DFT results

According to r2SCAN meta-GGA, Mg5HgO6 in Amm2 has a unit cell volume of 289.5 Å³, a number of formula units Z of 2 and a volume per atom of 12.06 Å³.
According to rev-vdW-DF2, Hf2Zr2SeS3Te4 in Cm has a volume of the conventional unit cell of 626.8 Å³, a number of formula units Z of 2 and a volume per atom of 26.12 Å³.
According to PBE+D3, Al2B2N2AsP in P-6m2 has a volume of the conventional unit cell (8 atoms) of 123.3 Å³.
At the MACE-MPA-0 (machine-learned potential) level, Mo2AlC MAX phase in P63/mmc shows a volume of the conventional unit cell (Z = 2) of 106.0 Å³ and a volume per atom of 13.25 Å³.
According to DFT (PBE), Cd2ZnO3 in Imm2 has a unit-cell volume of 182.4 Å³ and a number of formula units Z of 2.
At the DFT (PBEsol) level, Rb3AuC4N4 in R3c shows a volume of the conventional unit cell (hexagonal axes) of 1591 Å³ and a number of atoms in the cell of 72.
According to SevenNet-0+D3(BJ) (machine-learned potential), BaSrAl4O8 in P1 has a volume of the conventional unit cell of 202.6 Å³, a number of formula units Z of 1 and a volume per atom of 14.47 Å³.
According to r2SCAN meta-GGA, LaSc2Zn6 in P6/mmm has a unit-cell volume of 169.9 Å³ and a number of atoms in the cell of 9.